Simulation summary

PtAlO$_{4}$ in I4$_{1}$md, at a temperature of 600 K by r2SCAN → median MFP of heat-carrying phonons 53 nm, median group velocity of heat-carrying phonons 3.7 km s⁻¹, median heat-carrier lifetime 13 ps
Ca2MoO5 in C2, at 600 K by r2SCAN → median MFP of heat-carrying phonons 11 nm, median group velocity of heat-carrying phonons 3.0 km s⁻¹, median heat-carrier lifetime 3.3 ps
FePdSbO$_{6}$ in P$\bar{3}$1c, at a temperature of 300 K by r2SCAN+U → median MFP of heat-carrying phonons 54 nm, median group velocity of heat-carrying phonons 3.4 km s⁻¹, median heat-carrier lifetime 12 ps
kilchoanite (Ca$_{3}$Si$_{2}$O$_{7}$), at a temperature of 600 K by r2SCAN → median MFP of heat-carrying phonons 9.7 nm, median group velocity of heat-carrying phonons 3.5 km s⁻¹, median heat-carrier lifetime 2.7 ps
CdAl$_{4}$Sb$_{4}$S in R3m, at a temperature of 600 K by r2SCAN+rVV10 → median MFP of heat-carrying phonons 43 nm, median group velocity of heat-carrying phonons 2.3 km s⁻¹, median heat-carrier lifetime 18 ps
BiMnO(AsO4) in P-1, at 600 K by r2SCAN+U → median MFP of heat-carrying phonons 14 nm, median group velocity of heat-carrying phonons 2.2 km s⁻¹, median heat-carrier lifetime 6.0 ps
Ni$_{3}$(AsO$_{4}$)$_{2}$ in P$\bar{1}$, at a temperature of 300 K by r2SCAN+U → median MFP of heat-carrying phonons 18 nm, median group velocity of heat-carrying phonons 3.3 km s⁻¹, median heat-carrier lifetime 4.7 ps
CaO in P6$_{3}$/mmc, at a temperature of 300 K by r2SCAN → median MFP of heat-carrying phonons 15 nm, median group velocity of heat-carrying phonons 4.2 km s⁻¹, median heat-carrier lifetime 3.6 ps
BaPtRuO$_{6}$ in P312, at a temperature of 600 K by r2SCAN → median MFP of heat-carrying phonons 6.8 nm, median group velocity of heat-carrying phonons 2.4 km s⁻¹, median heat-carrier lifetime 3.3 ps
Ba$_{3}$Te$_{2}$O$_{9}$ in P6$_{3}$/mmc, at a temperature of 300 K by r2SCAN → median MFP of heat-carrying phonons 9.9 nm, median group velocity of heat-carrying phonons 2.2 km s⁻¹, median heat-carrier lifetime 4.9 ps
norrishite (KLiMn$_{2}$Si$_{4}$O$_{12}$), at a temperature of 300 K by r2SCAN+U → median MFP of heat-carrying phonons 7.1 nm, median group velocity of heat-carrying phonons 4.1 km s⁻¹, median heat-carrier lifetime 1.5 ps
Ba$_{4}$Nb$_{2}$TeO$_{12}$ in R3m, at a temperature of 300 K by r2SCAN → median MFP of heat-carrying phonons 24 nm, median group velocity of heat-carrying phonons 2.7 km s⁻¹, median heat-carrier lifetime 6.9 ps
hexagonal CoO, at a temperature of 300 K by r2SCAN+U → median MFP of heat-carrying phonons 75 nm, median group velocity of heat-carrying phonons 2.6 km s⁻¹, median heat-carrier lifetime 25 ps
ZnScCrS$_{4}$ in Imma, at a temperature of 300 K by r2SCAN → median MFP of heat-carrying phonons 190 nm, median group velocity of heat-carrying phonons 3.2 km s⁻¹, median heat-carrier lifetime 43 ps
Sr$_{2}$MnAsO$_{6}$ in I4/m, at a temperature of 300 K by r2SCAN+U → median MFP of heat-carrying phonons 18 nm, median group velocity of heat-carrying phonons 3.3 km s⁻¹, median heat-carrier lifetime 5.3 ps
2H delafossite CuAlO$_{2}$, at a temperature of 300 K by r2SCAN → median MFP of heat-carrying phonons 78 nm, median group velocity of heat-carrying phonons 4.9 km s⁻¹, median heat-carrier lifetime 16 ps
Al$_{2}$GeS in I$\bar{4}$2d, at a temperature of 300 K by r2SCAN → median MFP of heat-carrying phonons 150 nm, median group velocity of heat-carrying phonons 3.1 km s⁻¹, median heat-carrier lifetime 47 ps
YFeW$_{2}$O$_{8}$ in P$\bar{1}$, at a temperature of 600 K by r2SCAN+U → median MFP of heat-carrying phonons 6.2 nm, median group velocity of heat-carrying phonons 2.3 km s⁻¹, median heat-carrier lifetime 2.8 ps
ZrO$_{2}$ in Pca2$_{1}$, at a temperature of 600 K by r2SCAN → median MFP of heat-carrying phonons 11 nm, median group velocity of heat-carrying phonons 3.6 km s⁻¹, median heat-carrier lifetime 2.8 ps
orthorhombic CaHfO$_{3}$, at a temperature of 300 K by r2SCAN → median MFP of heat-carrying phonons 30 nm, median group velocity of heat-carrying phonons 3.1 km s⁻¹, median heat-carrier lifetime 9.4 ps
Y$_{3}$In$_{3}$ZrTe$_{8}$ in R$\bar{3}$m, at a temperature of 300 K by r2SCAN+rVV10 → median MFP of heat-carrying phonons 13 nm, median group velocity of heat-carrying phonons 1.5 km s⁻¹, median heat-carrier lifetime 7.6 ps
MgGeO3 in P21/m, at 300 K by r2SCAN+rVV10 → median MFP of heat-carrying phonons 33 nm, median group velocity of heat-carrying phonons 3.7 km s⁻¹, median heat-carrier lifetime 7.9 ps
BaAu$_{2}$(SO$_{4}$)$_{4}$ in C2/m, at a temperature of 600 K by r2SCAN → median MFP of heat-carrying phonons 3.5 nm, median group velocity of heat-carrying phonons 1.8 km s⁻¹, median heat-carrier lifetime 2.2 ps
BiVO(PO$_{4}$) in P$\bar{1}$, at a temperature of 600 K by r2SCAN+U → median MFP of heat-carrying phonons 27 nm, median group velocity of heat-carrying phonons 2.5 km s⁻¹, median heat-carrier lifetime 10 ps